## Ca3NSb (Pm-3m)
RPBE results
direction-averaged hole mass mh (harmonic mean): 0.174 mₑ